We ran DFT-r2SCAN on LaIrGeSi (Cmcm) and found that its states at the Fermi level per eV per atom of its element (La 5d) is 0.56, its states at the Fermi level per eV per atom of its element (La 4f) is 0.079, its states at the Fermi level per eV per atom of its element (Ir 5d) is 0.41, its states at the Fermi level per eV per atom of its element (Ge 4s) is 0.046, its states at the Fermi level per eV per atom of its element (Ge 4p) is 0.28 and its states at the Fermi level per eV per atom of its element (Si 3p) is 0.28.
When ordered In0.5Al0.5Te (No. 166) is calculated with MN12-SX, the calculated band gap is 0.00 eV.
We ran r2SCAN+rVV10 with HSE06 band edges on Se incorporated on the Cl sublattice in C14H14Cl2N4Zn (No. 4) (Wyckoff position 2a at (0.39, 0.02, 0.13), chemical potentials set by the host's decomposition phases) and found that its formation energy with Fermi level at valence band top (charge +1) is 0.72 eV, its formation energy with Fermi level at valence band top (charge 0) is 1.48 eV and its formation energy with Fermi level at valence band top (charge -1) is 4.29 eV.
We ran DFT-r2SCAN on Ag2GaBSe4 (I-4) and found that its energy above hull is 29 meV/atom, its cohesive energy is 3.44 eV/atom and its density is 5.78 g/cm³.